Computed values

When LiMoOsGa (F-43m, no. 216) is calculated with r²SCAN, the unit cell volume (Z = 4) is 219.6 Å³.